First-principles data

Calculations on N replacing O (NO) in cubic Sr2CoTaO6 (strontium cobalt tantalum oxide) (space group Fm-3m, cubic) (at the defect's most favorable μ limit) with r2SCAN with HSE06 band edges yield a formation energy with Fermi level at valence band top (charge -1) of 5.32 eV.
Calculations on tetragonal Y4CS3 (space group I4/mmm, tetragonal) with PET-OMat-S (machine-learned potential) yield a bulk modulus of 94 GPa.
With r2SCAN meta-GGA, we obtain for Tl6SeO12 (space group R-3) an absorption of a small sphere in water (400 to 700 nm) of 6.2 μm²/μm³ and an absorption of a small sphere in water (700 to 1350 nm) of 2.0 μm²/μm³.
Calculations on triclinic ScIBr3 (space group P-1, triclinic) with r2SCAN+rVV10 yield a mean Bader basin volume (Sc) of 10.2 Å³, a mean Bader basin volume (I) of 50.5 Å³ and a mean Bader basin volume (Br) of 37.0 Å³.
Calculations on tetragonal Y-Pt-Ga compound Y5PtGa2 (space group I4/mcm, tetragonal) with r2SCAN meta-GGA yield a states at Fermi level with spin-orbit coupling of 0.77 per eV per atom.
Calculations on PaPu2Zn6 (space group R-3m) with r2SCAN meta-GGA yield a reflectance (450 nm) of 60 %, a reflectance (550 nm) of 62 %, a reflectance (633 nm) of 61 % and a reflectance (650 nm) of 61 %.
Calculations on tetragonal Li2Ti2Sb2O (space group I4/mmm, tetragonal) with r2SCAN meta-GGA yield an elongation of the equilibrium shape of 1, a flatness of the equilibrium shape of 2.77, a share of the equilibrium shape on its main form of face of 56 %, a mean surface energy of the equilibrium shape of 0.549 J/m², a formation energy of a 5 nm particle of -1.201 eV per atom and a sphericity of the equilibrium shape of 0.77.
Calculations on tetragonal Sr4PbCl10 (strontium lead chloride) (space group I4/m, tetragonal) with r2SCAN+rVV10 yield a field gradient Vzz (Sr) of 0.051 ×10²¹ V/m², a field gradient's asymmetry (Sr) of 0.98, a quadrupole coupling size (Sr) of 0.374 MHz, a highest NQR line (Sr) of 0.057 MHz, a field gradient Vzz (Pb) of -0.09 ×10²¹ V/m² and a field gradient's asymmetry (Pb) of 0.00.
With r2SCAN+rVV10, we obtain for trigonal YInSe3 (yttrium indium selenide) (space group P3m1, trigonal) an elastic constant (C11) of 79.2 GPa, an elastic constant (C12) of 30.4 GPa, an elastic constant (C13) of 20.0 GPa, an elastic constant (C33) of 42.3 GPa, an elastic constant (C44) of 12.2 GPa and an elastic constant (C14) of 5.7 GPa.
With DFT (PBEsol), we obtain for tetragonal HfWGe2Si2 (space group P4mm, tetragonal) (constrained to the NbWGe2Si2 lattice) a resistivity from phonons at 300 K (in the basal plane) of 16.51 μΩ cm, a resistivity from phonons at 300 K (along c) of 24.59 μΩ cm, an electron-phonon coupling constant λ of 0.411 and an electrons' mean free path at 300 K of 10.39 nm.
With r2SCAN meta-GGA, we obtain for Hf4Co3Ru (space group I4/mmm) a mean interband ε2 from 800 to 2500 nm of 19.
With r2SCAN+rVV10, we obtain for C11H7O3Re (space group P-1) an energy above hull of 266 meV/atom, a cohesive energy of 5.54 eV/atom, a density of 2.61 g/cm³ and a formation energy with spin-orbit coupling of -0.188 eV/atom.